Task: estimate the HSE06 result for AgZnSbO4 [I-4, tetragonal].
Answer: unit cell volume 237.6 Å³ and number of atoms in the cell 14

Q: What does PET-OMAD-S (machine-learned potential) give for SrCaMgAsSb [Cmc21, orthorhombic]?
A: The unit-cell volume (Z = 4) is 574.7 Å³.

Q: What does PET-OMAD-S (machine-learned potential) give for PbCd2SeTe2 [Imm2, orthorhombic]?
A: The volume of the conventional unit cell is 427.8 Å³ and the number of formula units Z is 2.

Q: What does PBEsol give for SrTaF7 [P21/m]?
A: The unit cell volume is 236.0 Å³, the number of formula units Z is 2 and the volume per atom is 13.11 Å³.

Task: estimate the PBE result for the Ba-La-Ag compound BaLaAg10 [Pmmm, orthorhombic].
Answer: unit cell volume 274.7 Å³ and number of atoms in the cell 12

Task: estimate the r²SCAN+rVV10 result for Rb2LiScBr6 (rubidium lithium scandium bromide) [Fm-3m, cubic].
Answer: cell volume V (Z = 4) 1197 Å³

Q: What does PBEsol give for altaite (lead telluride)?
A: The cell volume (8 atoms) is 270.3 Å³.

Task: estimate the r2SCAN result for Ti2Nb3N5 (titanium niobium nitride) [P-6m2, hexagonal].
Answer: unit cell volume 105.9 Å³ and number of atoms in the cell 10

Task: estimate the r2SCAN result for the Cu-Au compound CuAu2 [I4/mmm, tetragonal].
Answer: unit cell volume (Z = 2) 93.42 Å³

Q: What does optB88-vdW give for the Ta-Ti-Rh compound Ta3TiRh2 [P4mm, tetragonal]?
A: The unit cell volume is 99.24 Å³, the number of formula units Z is 1 and the volume per atom is 16.54 Å³.

Q: What does r2SCAN give for MgZr3Ir2NiGa2 [Amm2, orthorhombic]?
A: The unit cell volume (Z = 2) is 307.8 Å³ and the volume per atom is 17.10 Å³.

Task: estimate the PBEsol result for CdHg2Zn2Se5 [I-4m2].
Answer: unit-cell volume 519.1 Å³, number of formula units Z 2 and volume per atom 25.95 Å³

Q: What does PBEsol give for TlHF2 [P63/mmc, hexagonal]?
A: The conventional cell volume (Z = 2) is 153.9 Å³ and the volume per atom is 19.23 Å³.

Task: estimate the PBEsol result for In5AlP6 (indium aluminum phosphide) [Cm, monoclinic].
Answer: cell volume (24 atoms) 587.6 Å³ and volume per atom 24.48 Å³

Task: estimate the LDA result for OsBC [P-6m2].
Answer: unit cell volume 27.08 Å³, number of atoms in the cell 3 and volume per atom 9.027 Å³

Q: What does B3LYP give for Mg7CdZn16As16 (magnesium cadmium zinc arsenide) [C2/m, monoclinic]?
A: The unit cell volume is 1622 Å³, the number of atoms in the cell is 80 and the volume per atom is 20.28 Å³.

Q: What does PET-OMAD-S (machine-learned potential) give for the Ta-W-Mo-Ru compound TaWMoRu [F-43m, cubic]?
A: The volume of the conventional unit cell is 246.9 Å³, the number of formula units Z is 4 and the volume per atom is 15.43 Å³.

Q: What does MACE-MPA-0 (machine-learned potential) give for KZnAs (potassium zinc arsenide) [P-6m2, hexagonal]?
A: The unit-cell volume is 84.08 Å³ and the number of formula units Z is 1.

Q: What does HSEsol give for Mg3TeSe2 [R3m]?
A: The unit cell volume (hexagonal axes, 18 atoms) is 506.2 Å³.

Q: What does r2SCAN give for LuGaSiO5 [Pbam, orthorhombic]?
A: The cell volume (32 atoms) is 325.4 Å³.

Q: What does r2SCAN give for Rb6CrF12 (rubidium chromium fluoride) [P-1, triclinic]?
A: The conventional cell volume is 389.7 Å³ and the number of atoms in the cell is 19.

Task: estimate the r2SCAN result for Ca4NBiTe [Cmcm, orthorhombic].
Answer: unit cell volume 743.2 Å³ and number of atoms in the cell 28

Task: estimate the PET-OMat-S (machine-learned potential) result for the Co-Ru-Cu-Al compound CoRu3Cu2Al6 [I4mm, tetragonal].
Answer: cell volume 316.1 Å³ and number of formula units Z 2

Q: What does AM05 give for UAs2 [P4/nmm]?
A: The cell volume V (Z = 2) is 120.1 Å³.